Computed values

Q: What does r2SCAN meta-GGA give for ScIn2 (Cmmm)?
A: The Vzz(Sc) is -0.60 ×10²¹ V/m², the (Vxx − Vyy)/Vzz at the Sc site is 0.89, the size of the Sc NMR quadrupolar coupling CQ is 3.17 MHz and the position of the highest-frequency peak in the scandium NQR spectrum is 0.621 MHz.

Q: What does HSE06 hybrid DFT give for LaZr2Zn (P4/mmm)?
A: The density of states N(E) averaged over approximately EF ± 0.2 eV is 0.559 states/eV per atom and the average Fermi velocity is 3.575 10⁵ m/s.

Task: estimate the r2SCAN meta-GGA result for Zr2B2N (R-3m).
Answer: density 6.57 g/cm3, energy relative to competing phases 51 meV per atom, cohesion energy 7.08 eV per atom and Fermi-level density of states 0.22 per eV per atom

Task: estimate the r2SCAN+rVV10 result for P63mc InN(10-10) on Pmc21 AlInN2(100) [wurtzite (11-20)].
Answer: W_sep 1.74 J/m², shortest interatomic distance across the interface 1.91 angstrom and interfacial dipole -0.0988 eV

Task: estimate the r2SCAN meta-GGA result for BaCaZnBi2 (Cmc21).
Answer: a-axis length 4.770 angstrom, b 18.61 angstrom, cell length c 7.521 angstrom, density 6.575 g/cm3, average nearest-neighbor distance 3.063 angstrom and min. Ca–1NN distance 3.223 angstrom

Q: What does r2SCAN meta-GGA give for BaSr3Pb2 (Pmc21)?
A: The Vzz(Ba) is 5.35 ×10²¹ V/m², the (Vxx − Vyy)/Vzz at the Ba site is 0.35, the size of the Ba NMR quadrupolar coupling CQ is 30.5 MHz and the position of the highest-frequency peak in the barium NQR spectrum is 15.6 MHz.

Q: What does r2SCAN meta-GGA give for chalcopyrite AgGaS2 (I-42d)?
A: The normalized first moment of the occupied S 3p projected density of states about the VBM is -3.11 eV.

Task: estimate the AMSET (on r2SCAN's bands) result for monoclinic LaVO4.
Answer: μe in the photodiode 1.0 cm²/(V s) and hole drift mobility in the photodiode 1.3 cm²/(V s)

Q: What does r2SCAN meta-GGA give for LiHf3N4 (Pm-3m)?
A: The optical transmission window width above the lowest-energy plasmon is 0.75 eV, the width of the photon-energy range with indefinite permittivity is 0.00 eV, the C* is 28, the CIE L* is 35, the a* value is -2 and the b* value is -28.

Q: What does r2SCAN+rVV10 give for HgZn3Se3S (Cm)?
A: The modulus of elasticity in shear is 25 GPa and the elastic modulus (E) is 67 GPa.

Task: estimate the HSE06 hybrid DFT result for the F_O defect in bixbyite In2O3 (Ia-3).
Answer: M_tot (q = +1) 0 μB

Q: What does r2SCAN meta-GGA give for SrInAlGe2 (P3m1)?
A: The interband ε2 at 0.5 eV is 5.2, the interband ε2 at 0.75 eV is 1.8, the interband ε2 at 1 eV is 1.1, the interband ε2 at 1.25 eV is 1.6, the interband ε2 at 1.5 eV is 8.4 and the interband ε2 at 2 eV is 17.

Q: What does r2SCAN meta-GGA give for HfTaAl2 (P4/mmm)?
A: The V/N is 18 Å3/atom.

Task: estimate the r2SCAN+rVV10 result for LaAlO3(0001) [R-3c] with a Si2N2O(110) [Cmc21] overlayer.
Answer: W_sep 2.12 J/m², shortest interatomic distance across the interface 1.68 angstrom and interfacial dipole 2.80 eV

Q: What does r2SCAN meta-GGA give for BaAl2Si3O4N4 (110) (Cmc21) (outermost layer Ba, subsurface N, from the bulk band edges)?
A: The surface IP is 4.8 eV.

Task: estimate the r2SCAN+SOC result for hole-type charge carriers in La2O2(CN2) (P-3m1).
Answer: thermopower at 600 K for a doping level of 1e+18 cm⁻³ 849 μV K⁻¹, thermopower at 600 K for a doping level of 1e+19 cm⁻³ 650 μV K⁻¹, thermopower at 600 K for a doping level of 1e+20 cm⁻³ 452 μV K⁻¹ and thermopower at 600 K for a doping level of 1e+21 cm⁻³ 251 μV K⁻¹